Computed values

SrAg$_2$GeS$_2$Se$_2$ in P1, no. 1, (010) biaxial strain, ε = -3%
functional: r2SCAN meta-GGA
remark: doubtful: the result may have an error that comes from the set-up or the analysis
longest S bond length in the first coordination shell: 2.883 Å